Calculated properties

| formula | symmetry | theory | electron effective mass [m_e] |
|---|---|---|---|
| C14H20O3 | P-1 | r²SCAN+rVV10 | 19.00 |